Simulation summary

According to r²SCAN, trigonal Y<sub>3</sub>Pd<sub>2</sub>Pt<sub>4</sub>In<sub>3</sub> (space group P-3m1, trigonal) has a unit cell volume (12 atoms) of 231.8 Å³.

According to r²SCAN, orthorhombic Lu<sub>3</sub>Pt (space group Pnma, orthorhombic) has a unit cell volume of 404.2 Å³ and a number of atoms in the cell of 16.